ordered Mg0.25Hg0.75Se (#215), interstitial H atom (H_{i}) by DD-RSH-CAM → transition level above valence band (+1/0) 1.04 eV, transition level below conduction band (+1/0) 0.00 eV